Simulation summary

[DFT-r2SCAN] Rh2Pd5Pt5 (C2/m): hull distance = 21 meV atom⁻¹, cohesive energy = 5.00 eV/atom, total DOS at the Fermi energy = 1.10 per eV per atom, Sommerfeld parameter γ from the bare DOS at EF = 31.0 mJ/(mol K²), ρ = 15.85 g/cm^3, DFT+SOC formation energy = -0.015 eV/atom